| Formula | Space group | Method | Remark | Result |
|---|---|---|---|---|
| HgGa4As4Se | R3m | HSE06+SOC | - | undoped electrical conductivity over relaxation time at 600 K 0.00039 ×10¹⁸ per Ω m s; undoped electrical conductivity over relaxation time at 900 K 0.014 ×10¹⁸ per Ω m s |
| BiSe2 | C2/m | HSE06+SOC | - | undoped electrical conductivity over relaxation time at room temperature 0.00024 ×10¹⁸ per Ω m s; undoped electrical conductivity over relaxation time at 600 K 0.064 ×10¹⁸ per Ω m s; undoped electrical conductivity over relaxation time at 900 K 0.52 ×10¹⁸ per Ω m s |
| CdCu$_2$GeTe$_3$S | Cm, #8 | r2SCAN+SOC | The undoped crystal's own electrons and holes change the coefficient by 10 μV/K or more up to 10¹⁸ per cm³ at 300 K, up to 10¹⁹ at 600 K and up to 10²⁰ at 900 K, and the second set's often at heavier doping and lower temperature too. Those values, of which some even have their sign reversed, hang on the gap, and on giving electrons and holes the same relaxation time. r2SCAN usually makes a gap too narrow. HSE06 gives these bands a gap of 0.66 eV | undoped electrical conductivity over relaxation time at room temperature 0.050 ×10¹⁸ per Ω m s; undoped electrical conductivity over relaxation time at 600 K 0.60 ×10¹⁸ per Ω m s; undoped electrical conductivity over relaxation time at 900 K 1.9 ×10¹⁸ per Ω m s |
| wurtzite-stannite HgCu$_2$SiSe$_4$ | - | r2SCAN+SOC | The undoped crystal's own electrons and holes change the coefficient by 10 μV/K or more up to 10¹⁹ per cm³ at 600 K and up to 10²⁰ at 900 K, and the second set's often at heavier doping and lower temperature too. Those values, of which some even have their sign reversed, hang on the gap, and on giving electrons and holes the same relaxation time. r2SCAN usually makes a gap too narrow. HSE06 gives these bands a gap of 1.01 eV | undoped electrical conductivity over relaxation time along the a axis at room temperature 0.0057 ×10¹⁸ per Ω m s; undoped electrical conductivity over relaxation time along the a axis at 600 K 0.26 ×10¹⁸ per Ω m s; undoped electrical conductivity over relaxation time along the a axis at 900 K 1.1 ×10¹⁸ per Ω m s; σ$_b$/τ (undoped, 300 K) 0.0040 ×10¹⁸ per Ω m s; σ$_b$/τ (undoped, 600 K) 0.18 ×10¹⁸ per Ω m s; σ$_b$/τ (undoped, 900 K) 0.75 ×10¹⁸ per Ω m s |
| Ta3SBr7 | Cm | r2SCAN+SOC | The undoped crystal's own electrons and holes change the coefficient by 10 μV/K or more up to 10¹⁸ per cm³ at 600 K and up to 10¹⁹ at 900 K, and the second set's often at heavier doping and lower temperature too. Those values, of which some even have their sign reversed, hang on the gap, and on giving electrons and holes the same relaxation time. r2SCAN usually makes a gap too narrow. HSE06 gives these bands a gap of 1.58 eV; The holes are so heavy that they may hop rather than move in bands, which the calculation assumes | conductivity-to-relaxation-time ratio (undoped, most conductive direction, 600 K) 0.0011 ×10¹⁸ per Ω m s; conductivity-to-relaxation-time ratio (undoped, most conductive direction, 900 K) 0.034 ×10¹⁸ per Ω m s; undoped electrical conductivity normalised by relaxation time τ (second principal axis, 600 K) 0.00058 ×10¹⁸ per Ω m s; undoped electrical conductivity normalised by relaxation time τ (second principal axis, 900 K) 0.019 ×10¹⁸ per Ω m s; lowest principal conductivity over scattering time at 600 K without doping 0.00035 ×10¹⁸ per Ω m s; lowest principal conductivity over scattering time at 900 K without doping 0.011 ×10¹⁸ per Ω m s |
| AlAgSe$_2$ | P$\bar{4}$m2, #115 | r2SCAN+SOC | - | undoped electrical conductivity over relaxation time at 900 K 0.0026 ×10¹⁸ per Ω m s |
| BiZnBa$_2$Sb | Cmc2$_1$, #36 | HSE06+SOC | - | undoped electrical conductivity over relaxation time along the a axis at room temperature 0.0056 ×10¹⁸ per Ω m s; undoped electrical conductivity over relaxation time along the a axis at 600 K 0.17 ×10¹⁸ per Ω m s; undoped electrical conductivity over relaxation time along the a axis at 900 K 0.79 ×10¹⁸ per Ω m s; σ$_b$/τ (undoped, 600 K) 0.16 ×10¹⁸ per Ω m s; σ$_b$/τ (undoped, 900 K) 0.56 ×10¹⁸ per Ω m s |
| orthorhombic AuTe2Cl | Cmcm | HSE06+SOC | - | undoped electrical conductivity over relaxation time at room temperature 21 ×10¹⁸ per Ω m s; undoped electrical conductivity over relaxation time at 600 K 24 ×10¹⁸ per Ω m s; undoped electrical conductivity over relaxation time at 900 K 29 ×10¹⁸ per Ω m s |
| 1T-ZrS2 | P-3m1 | HSE06+SOC | - | undoped electrical conductivity over relaxation time along the a axis at 900 K 0.00063 ×10¹⁸ per Ω m s; intrinsic c-axis conductivity normalised by the relaxation time τ at 900 K 0.00068 ×10¹⁸ per Ω m s |
| marcasite-type RuSb$_2$ | - | r2SCAN+SOC | The undoped crystal's own electrons and holes change the coefficient by 10 μV/K or more up to 10¹⁸ per cm³ at 300 K, up to 10²⁰ at 600 K and up to 10²⁰ at 900 K, and the second set's often at heavier doping and lower temperature too. Those values hang on the gap, and on giving electrons and holes the same relaxation time. HSE06 gives these bands a gap of 0.52 eV | undoped electrical conductivity over relaxation time at room temperature 0.081 ×10¹⁸ per Ω m s; undoped electrical conductivity over relaxation time at 600 K 1.3 ×10¹⁸ per Ω m s; undoped electrical conductivity over relaxation time at 900 K 4.8 ×10¹⁸ per Ω m s |
| Bi$_3$AsS$_3$ | P2$_1$/m, #11 | r2SCAN+SOC | The undoped crystal's own electrons and holes change the coefficient by 10 μV/K or more up to 10¹⁹ per cm³ at 300 K, up to 10²⁰ at 600 K and up to 10²⁰ at 900 K, and the second set's often at heavier doping and lower temperature too. Those values hang on the gap, and on giving electrons and holes the same relaxation time. r2SCAN usually makes a gap too narrow. HSE06 gives these bands a gap of 0.05 eV | undoped electrical conductivity over relaxation time at room temperature 1.0 ×10¹⁸ per Ω m s; undoped electrical conductivity over relaxation time at 600 K 3.8 ×10¹⁸ per Ω m s; undoped electrical conductivity over relaxation time at 900 K 7.8 ×10¹⁸ per Ω m s |
| ZrP$_2$Se$_6$ | R3, #146 | r2SCAN+SOC | - | undoped electrical conductivity over relaxation time at 900 K 0.00030 ×10¹⁸ per Ω m s |
| Sn$_2$AgAs$_3$ | Cc, #9 | r2SCAN+SOC | The undoped crystal's own electrons and holes change the coefficient by 10 μV/K or more up to 10¹⁹ per cm³ at 300 K, up to 10²⁰ at 600 K and up to 10²⁰ at 900 K, and the second set's often at heavier doping and lower temperature too. Those values, of which some even have their sign reversed, hang on the overlap, and on giving electrons and holes the same relaxation time. r2SCAN can close a real gap. HSE06 gives these bands a gap of 0.04 eV | undoped electrical conductivity over relaxation time at room temperature 3.3 ×10¹⁸ per Ω m s; undoped electrical conductivity over relaxation time at 600 K 6.8 ×10¹⁸ per Ω m s; undoped electrical conductivity over relaxation time at 900 K 12 ×10¹⁸ per Ω m s |
| SrIrP | P213 | r2SCAN+SOC | The undoped crystal's own electrons and holes change the coefficient by 10 μV/K or more up to 10²¹ per cm³ at 300 K, up to 10²¹ at 600 K and up to 10²¹ at 900 K, and the second set's often at heavier doping and lower temperature too. Those values hang on the overlap, and on giving electrons and holes the same relaxation time. r2SCAN can close a real gap. HSE06 gives these bands no gap | undoped electrical conductivity over relaxation time at room temperature 120 ×10¹⁸ per Ω m s; undoped electrical conductivity over relaxation time at 600 K 120 ×10¹⁸ per Ω m s; undoped electrical conductivity over relaxation time at 900 K 120 ×10¹⁸ per Ω m s |
| SnZnSbP | Cc, #9 | r2SCAN+SOC | The undoped crystal's own electrons and holes change the coefficient by 10 μV/K or more up to 10¹⁸ per cm³ at 600 K and up to 10¹⁹ at 900 K, and the second set's often at heavier doping and lower temperature too. Those values hang on the gap, and on giving electrons and holes the same relaxation time. r2SCAN usually makes a gap too narrow. HSE06 gives these bands a gap of 0.91 eV | lowest principal conductivity over scattering time at room temperature without doping 1.4e-05 ×10¹⁸ per Ω m s; lowest principal conductivity over scattering time at 600 K without doping 0.0084 ×10¹⁸ per Ω m s; lowest principal conductivity over scattering time at 900 K without doping 0.12 ×10¹⁸ per Ω m s |
| SnTeSe$_4$ | C2/m, #12 | r2SCAN+SOC | The undoped crystal's own electrons and holes change the coefficient by 10 μV/K or more up to 10¹⁸ per cm³ at 300 K, up to 10¹⁹ at 600 K and up to 10²⁰ at 900 K, and the second set's often at heavier doping and lower temperature too. Those values, of which some even have their sign reversed, hang on the gap, and on giving electrons and holes the same relaxation time. r2SCAN usually makes a gap too narrow. HSE06 gives these bands a gap of 0.47 eV | undoped electrical conductivity over relaxation time at room temperature 0.033 ×10¹⁸ per Ω m s; undoped electrical conductivity over relaxation time at 600 K 0.81 ×10¹⁸ per Ω m s; undoped electrical conductivity over relaxation time at 900 K 3.1 ×10¹⁸ per Ω m s |
| TaSb$_2$ | C2/m, #12 | HSE06+SOC | - | lowest principal conductivity over scattering time at room temperature without doping 12 ×10¹⁸ per Ω m s; lowest principal conductivity over scattering time at 600 K without doping 18 ×10¹⁸ per Ω m s; lowest principal conductivity over scattering time at 900 K without doping 24 ×10¹⁸ per Ω m s |
| CdI2-type SiS$_2$ | P$\bar{3}$m1, #164 | r2SCAN+SOC | - | undoped electrical conductivity over relaxation time along the a axis at 900 K 0.0016 ×10¹⁸ per Ω m s; intrinsic c-axis conductivity normalised by the relaxation time τ at 900 K 0.00017 ×10¹⁸ per Ω m s |
| Bi$_2$Sr$_3$ | R$\bar{3}$, #148 | HSE06+SOC | - | undoped electrical conductivity over relaxation time at room temperature 0.020 ×10¹⁸ per Ω m s; undoped electrical conductivity over relaxation time at 600 K 0.41 ×10¹⁸ per Ω m s; undoped electrical conductivity over relaxation time at 900 K 1.4 ×10¹⁸ per Ω m s |
| Ag2SnSe2S | Cmc21 | HSE06+SOC | - | undoped electrical conductivity over relaxation time at 600 K 0.0025 ×10¹⁸ per Ω m s; undoped electrical conductivity over relaxation time at 900 K 0.059 ×10¹⁸ per Ω m s |
| AuK$_3$Ge$_4$ | Pmmn, #59 | r2SCAN+SOC | The undoped crystal's own electrons and holes change the coefficient by 10 μV/K or more up to 10¹⁸ per cm³ at 900 K, and the second set's often at heavier doping and lower temperature too. Those values hang on the gap, and on giving electrons and holes the same relaxation time. r2SCAN usually makes a gap too narrow. HSE06 gives these bands a gap of 1.13 eV | undoped electrical conductivity over relaxation time at 600 K 0.0024 ×10¹⁸ per Ω m s; undoped electrical conductivity over relaxation time at 900 K 0.075 ×10¹⁸ per Ω m s |
| CuAuIn2Se4 | I-42m | r2SCAN+SOC | The undoped crystal's own electrons and holes change the coefficient by 10 μV/K or more up to 10¹⁹ per cm³ at 300 K, up to 10²⁰ at 600 K and up to 10²⁰ at 900 K, and the second set's often at heavier doping and lower temperature too. Those values, of which some even have their sign reversed, hang on the gap, and on giving electrons and holes the same relaxation time. r2SCAN usually makes a gap too narrow. HSE06 gives these bands a gap of 0.22 eV | undoped electrical conductivity over relaxation time along the a axis at room temperature 0.98 ×10¹⁸ per Ω m s; undoped electrical conductivity over relaxation time along the a axis at 600 K 2.5 ×10¹⁸ per Ω m s; undoped electrical conductivity over relaxation time along the a axis at 900 K 4.6 ×10¹⁸ per Ω m s; intrinsic c-axis conductivity normalised by the relaxation time τ at room temperature 0.80 ×10¹⁸ per Ω m s; intrinsic c-axis conductivity normalised by the relaxation time τ at 600 K 2.4 ×10¹⁸ per Ω m s; intrinsic c-axis conductivity normalised by the relaxation time τ at 900 K 4.4 ×10¹⁸ per Ω m s |
| Cd$_5$TeS$_4$ | R3m, #160 | HSE06+SOC | - | undoped electrical conductivity over relaxation time along the a axis at room temperature 0.0031 ×10¹⁸ per Ω m s; undoped electrical conductivity over relaxation time along the a axis at 600 K 0.14 ×10¹⁸ per Ω m s; undoped electrical conductivity over relaxation time along the a axis at 900 K 0.61 ×10¹⁸ per Ω m s; intrinsic c-axis conductivity normalised by the relaxation time τ at room temperature 0.0017 ×10¹⁸ per Ω m s; intrinsic c-axis conductivity normalised by the relaxation time τ at 600 K 0.084 ×10¹⁸ per Ω m s; intrinsic c-axis conductivity normalised by the relaxation time τ at 900 K 0.37 ×10¹⁸ per Ω m s |
| Ba$_2$GeTe$_2$S$_2$ | P2$_1$/m, #11 | r2SCAN+SOC | The undoped crystal's own electrons and holes change the coefficient by 10 μV/K or more up to 10¹⁸ per cm³ at 900 K, and the second set's often at heavier doping and lower temperature too. Those values hang on the gap, and on giving electrons and holes the same relaxation time. r2SCAN usually makes a gap too narrow. HSE06 gives these bands a gap of 1.49 eV | conductivity-to-relaxation-time ratio (undoped, most conductive direction, 600 K) 0.00020 ×10¹⁸ per Ω m s; conductivity-to-relaxation-time ratio (undoped, most conductive direction, 900 K) 0.012 ×10¹⁸ per Ω m s; undoped electrical conductivity normalised by relaxation time τ (second principal axis, 600 K) 0.00013 ×10¹⁸ per Ω m s; undoped electrical conductivity normalised by relaxation time τ (second principal axis, 900 K) 0.0074 ×10¹⁸ per Ω m s; lowest principal conductivity over scattering time at 600 K without doping 4.7e-05 ×10¹⁸ per Ω m s; lowest principal conductivity over scattering time at 900 K without doping 0.0025 ×10¹⁸ per Ω m s |
| NaCuZrS3 | Cmcm | HSE06+SOC | - | undoped electrical conductivity over relaxation time along the a axis at 900 K 0.0052 ×10¹⁸ per Ω m s; σ$_b$/τ (undoped, 900 K) 0.00012 ×10¹⁸ per Ω m s; intrinsic c-axis conductivity normalised by the relaxation time τ at 900 K 0.0011 ×10¹⁸ per Ω m s |
| chalcopyrite BeGeAs$_2$ | - | r2SCAN+SOC | The undoped crystal's own electrons and holes change the coefficient by 10 μV/K or more up to 10¹⁸ per cm³ at 900 K, and the second set's often at heavier doping and lower temperature too. Those values hang on the gap, and on giving electrons and holes the same relaxation time. r2SCAN usually makes a gap too narrow. HSE06 gives these bands a gap of 1.19 eV | undoped electrical conductivity over relaxation time at 600 K 0.0016 ×10¹⁸ per Ω m s; undoped electrical conductivity over relaxation time at 900 K 0.046 ×10¹⁸ per Ω m s |
| GaSr$_2$GeP | P2$_1$/m, #11 | r2SCAN+SOC | The undoped crystal's own electrons and holes change the coefficient by 10 μV/K or more up to 10¹⁸ per cm³ at 300 K, up to 10¹⁹ at 600 K and up to 10²⁰ at 900 K, and the second set's often at heavier doping and lower temperature too. Those values hang on the gap, and on giving electrons and holes the same relaxation time. r2SCAN usually makes a gap too narrow. HSE06 gives these bands a gap of 0.39 eV | conductivity-to-relaxation-time ratio (undoped, most conductive direction, 300 K) 0.51 ×10¹⁸ per Ω m s; conductivity-to-relaxation-time ratio (undoped, most conductive direction, 600 K) 4.9 ×10¹⁸ per Ω m s; conductivity-to-relaxation-time ratio (undoped, most conductive direction, 900 K) 13 ×10¹⁸ per Ω m s; undoped electrical conductivity normalised by relaxation time τ (second principal axis, 300 K) 0.11 ×10¹⁸ per Ω m s; undoped electrical conductivity normalised by relaxation time τ (second principal axis, 600 K) 0.98 ×10¹⁸ per Ω m s; undoped electrical conductivity normalised by relaxation time τ (second principal axis, 900 K) 2.3 ×10¹⁸ per Ω m s |
| Cd$_2$TeS | R3m, #160 | r2SCAN+SOC | The undoped crystal's own electrons and holes change the coefficient by 10 μV/K or more up to 10¹⁹ per cm³ at 600 K and up to 10¹⁹ at 900 K, and the second set's often at heavier doping and lower temperature too. Those values, of which some even have their sign reversed, hang on the gap, and on giving electrons and holes the same relaxation time. r2SCAN usually makes a gap too narrow. HSE06 gives these bands a gap of 0.59 eV | undoped electrical conductivity over relaxation time along the a axis at room temperature 0.016 ×10¹⁸ per Ω m s; undoped electrical conductivity over relaxation time along the a axis at 600 K 0.33 ×10¹⁸ per Ω m s; undoped electrical conductivity over relaxation time along the a axis at 900 K 1.1 ×10¹⁸ per Ω m s; intrinsic c-axis conductivity normalised by the relaxation time τ at room temperature 0.0088 ×10¹⁸ per Ω m s; intrinsic c-axis conductivity normalised by the relaxation time τ at 600 K 0.21 ×10¹⁸ per Ω m s; intrinsic c-axis conductivity normalised by the relaxation time τ at 900 K 0.74 ×10¹⁸ per Ω m s |
| GaNi$_2$Zr$_2$Sb | I$\bar{4}$2d, #122 | r2SCAN+SOC | The undoped crystal's own electrons and holes change the coefficient by 10 μV/K or more up to 10¹⁸ per cm³ at 600 K and up to 10²⁰ at 900 K, and the second set's often at heavier doping and lower temperature too. Those values, of which some even have their sign reversed, hang on the gap, and on giving electrons and holes the same relaxation time. HSE06 gives these bands a gap of 0.71 eV | undoped electrical conductivity over relaxation time at 600 K 0.021 ×10¹⁸ per Ω m s; undoped electrical conductivity over relaxation time at 900 K 0.37 ×10¹⁸ per Ω m s |
| Cd$_2$HgTe$_3$ | Cmc2$_1$, #36 | HSE06+SOC | - | undoped electrical conductivity over relaxation time along the a axis at 600 K 0.0016 ×10¹⁸ per Ω m s; undoped electrical conductivity over relaxation time along the a axis at 900 K 0.035 ×10¹⁸ per Ω m s; σ$_b$/τ (undoped, 600 K) 0.0017 ×10¹⁸ per Ω m s; σ$_b$/τ (undoped, 900 K) 0.036 ×10¹⁸ per Ω m s; intrinsic c-axis conductivity normalised by the relaxation time τ at 600 K 0.0018 ×10¹⁸ per Ω m s; intrinsic c-axis conductivity normalised by the relaxation time τ at 900 K 0.039 ×10¹⁸ per Ω m s |
| SnPtSe | Pca2$_1$, #29 | HSE06+SOC | - | undoped electrical conductivity over relaxation time along the a axis at 600 K 0.012 ×10¹⁸ per Ω m s; undoped electrical conductivity over relaxation time along the a axis at 900 K 0.20 ×10¹⁸ per Ω m s; σ$_b$/τ (undoped, 600 K) 0.014 ×10¹⁸ per Ω m s; σ$_b$/τ (undoped, 900 K) 0.26 ×10¹⁸ per Ω m s; intrinsic c-axis conductivity normalised by the relaxation time τ at 600 K 0.014 ×10¹⁸ per Ω m s; intrinsic c-axis conductivity normalised by the relaxation time τ at 900 K 0.24 ×10¹⁸ per Ω m s |
| Al$_3$YC$_3$ | P6$_3$/mmc, #194 | r2SCAN+SOC | The undoped crystal's own electrons and holes change the coefficient by 10 μV/K or more up to 10¹⁸ per cm³ at 300 K, up to 10¹⁹ at 600 K and up to 10²⁰ at 900 K, and the second set's often at heavier doping and lower temperature too. Those values, of which some even have their sign reversed, hang on the gap, and on giving electrons and holes the same relaxation time. r2SCAN usually makes a gap too narrow. HSE06 gives these bands a gap of 0.60 eV | undoped electrical conductivity over relaxation time along the a axis at room temperature 0.026 ×10¹⁸ per Ω m s; undoped electrical conductivity over relaxation time along the a axis at 600 K 0.61 ×10¹⁸ per Ω m s; undoped electrical conductivity over relaxation time along the a axis at 900 K 2.4 ×10¹⁸ per Ω m s; intrinsic c-axis conductivity normalised by the relaxation time τ at room temperature 0.044 ×10¹⁸ per Ω m s; intrinsic c-axis conductivity normalised by the relaxation time τ at 600 K 0.92 ×10¹⁸ per Ω m s; intrinsic c-axis conductivity normalised by the relaxation time τ at 900 K 2.8 ×10¹⁸ per Ω m s |